| crystal | symmetry | theory | formation energy [eV per atom] |
|---|---|---|---|
| TmAgTe2 | P-421m | r2SCAN0 | -1.2 |